Q: What does r2SCAN with HSE06 band edges give for fluorine at the sulfur position in CoSbS3 (space group Pnma) (4c (0.28, 0.25, 0.21))?
A: The ZPL position for hole capture by a center of charge 0 is 0.60 eV, the reorganization energy for hole capture by the q = 0 defect is 0.28 eV, the mean phonon energy of the q → q + 1 hole-capture transition with q = 0 is 17 meV, the lower bound on the Huang–Rhys factor S for hole capture in charge state 0 is 17.1, the classical activation barrier to radiationless hole capture at a centre of charge 0 is 0.09 eV and the peak photon energy emitted if hole capture by the 0 charge state is radiative is 0.32 eV.

Task: estimate the r2SCAN+rVV10 with HSE06 band edges result for Mg vacancy in MgBeSn2As4 (space group I-4).
Answer: ZPL position for hole capture by a center of charge -1 0.84 eV and reorganization energy for hole capture by the q = -1 defect 0.54 eV

Task: estimate the r2SCAN with HSE06 band edges result for As on Se's site in Be2TeSe (space group I-42d).
Answer: ZPL energy for electron capture by the 0 charge state 2.23 eV, relaxation energy for electron capture in charge state 0 0.19 eV, avg. phonon energy (e⁻ capture at q = 0) 57 meV, S (Huang–Rhys, lower bound) for e⁻ capture at q = 0 3.4, classical barrier height Eb for radiationless electron capture at defect charge 0 5.39 eV and vertical emission energy for radiative electron capture by the 0 state 2.03 eV

Task: estimate the r2SCAN+rVV10 with HSE06 band edges result for antimony at the tin position in kesterite SnZnAg2Te4.
Answer: ZPL energy for electron capture by the +1 charge state 0.54 eV, relaxation energy for electron capture in charge state +1 0.13 eV, avg. phonon energy (e⁻ capture at q = +1) 16 meV, S (Huang–Rhys, lower bound) for e⁻ capture at q = +1 8.1, classical barrier height Eb for radiationless electron capture at defect charge +1 0.32 eV and vertical emission energy for radiative electron capture by the +1 state 0.41 eV

Task: estimate the r2SCAN+rVV10 with HSE06 band edges result for molybdenum at the arsenic position in CuAsO4 (space group C2/m).
Answer: ZPL position for hole capture by a center of charge 0 1.31 eV, reorganization energy for hole capture by the q = 0 defect 0.18 eV, mean phonon energy of the q → q + 1 hole-capture transition with q = 0 61 meV, peak photon energy emitted if hole capture by the 0 charge state is radiative 1.13 eV and spectral width of the emission at T = 300 K (h⁺ capture, initial q = 0) 0.27 eV

Task: estimate the r2SCAN with HSE06 band edges result for zirconium at the yttrium position in monoclinic yttria (space group C2/m) (Wyckoff site 4i, x = 0.47, y = 0, z = 0.19) (remark: further charges may be stable).
Answer: ZPL position for hole capture by a center of charge 0 4.61 eV, reorganization energy for hole capture by the q = 0 defect 1.13 eV, mean phonon energy of the q → q + 1 hole-capture transition with q = 0 61 meV, lower bound on the Huang–Rhys factor S for hole capture in charge state 0 18.5, classical activation barrier to radiationless hole capture at a centre of charge 0 2.69 eV and peak photon energy emitted if hole capture by the 0 charge state is radiative 3.48 eV

Task: estimate the r2SCAN with HSE06 band edges result for nitrogen at the oxygen position in ZnBa2Ge2O7 (space group P-42_1m) (2c (0, 0.5, 0.84)).
Answer: ZPL energy for electron capture by the 0 charge state 2.84 eV, avg. phonon energy (e⁻ capture at q = 0) 56 meV and vertical emission energy for radiative electron capture by the 0 state 1.75 eV

Q: What does r2SCAN with HSE06 band edges give for a copper interstitial defect in anatase titania (space group I4_1/amd) (remark: further charges may be stable)?
A: The ZPL energy for electron capture by the +3 charge state is 2.14 eV, the relaxation energy for electron capture in charge state +3 is 0.88 eV and the emission linewidth at 300 K for electron capture by the +3 charge state is 0.63 eV.

Q: What does r2SCAN with HSE06 band edges give for Fe on Mg's site in Mg2CdO3 (space group P-3m1)?
A: The ZPL energy for electron capture by the +2 charge state is 2.76 eV, the relaxation energy for electron capture in charge state +2 is 1.12 eV, the avg. phonon energy (e⁻ capture at q = +2) is 65 meV, the S (Huang–Rhys, lower bound) for e⁻ capture at q = +2 is 17.1 and the vertical emission energy for radiative electron capture by the +2 state is 1.65 eV.

Q: What does r2SCAN with HSE06 band edges give for an aluminum vacancy in AlGaP2 (space group R3m)?
A: The ZPL energy for electron capture by the +3 charge state is 1.37 eV, the relaxation energy for electron capture in charge state +3 is 0.21 eV, the avg. phonon energy (e⁻ capture at q = +3) is 17 meV, the S (Huang–Rhys, lower bound) for e⁻ capture at q = +3 is 12.5, the classical barrier height Eb for radiationless electron capture at defect charge +3 is 1.61 eV and the vertical emission energy for radiative electron capture by the +3 state is 1.16 eV.

Q: What does r2SCAN with HSE06 band edges give for As vacancy in ZnAs2 (space group P43212) (site 8b at 0.0 0.98 0.87)?
A: The ZPL position for hole capture by a center of charge -1 is 0.96 eV, the reorganization energy for hole capture by the q = -1 defect is 0.30 eV, the mean phonon energy of the q → q + 1 hole-capture transition with q = -1 is 12 meV, the lower bound on the Huang–Rhys factor S for hole capture in charge state -1 is 26.2, the classical activation barrier to radiationless hole capture at a centre of charge -1 is 0.35 eV and the peak photon energy emitted if hole capture by the -1 charge state is radiative is 0.66 eV.

Task: estimate the r2SCAN with HSE06 band edges result for cadmium at the cesium position in β-caesium sulfate (4c (0.33, 0.25, 0.91)).
Answer: ZPL energy for electron capture by the +1 charge state 3.56 eV, relaxation energy for electron capture in charge state +1 2.44 eV, vertical emission energy for radiative electron capture by the +1 state 1.12 eV and emission linewidth at 300 K for electron capture by the +1 charge state 0.90 eV